Simulation summary

When Sr5Zn4Ga (space group P4/mmm) is calculated with DFT-r2SCAN, the absorption of a small sphere in water (400 to 700 nm) is 36 μm²/μm³ and the absorption of a small sphere in water (700 to 1350 nm) is 7.1 μm²/μm³.
We ran r2SCAN+rVV10 on γ-trimeric sulfur trioxide (111) and found that its surface energy is 0.12 J/m².
We ran DFT-r2SCAN on Mo2ZnO7 (space group P21, No. 4) and found that its field gradient Vzz (Zn) is 6.41 ×10²¹ V/m², its field gradient's asymmetry (Zn) is 0.94, its quadrupole coupling size (Zn) is 18.9 MHz and its highest NQR line (Zn) is 5.05 MHz.
When Sr2C2At (space group C2/c, No. 15) is calculated with r2SCAN+rVV10, the absorption of a small sphere in water (400 to 700 nm) is 12 μm²/μm³ and the absorption of a small sphere in water (700 to 1350 nm) is 17 μm²/μm³.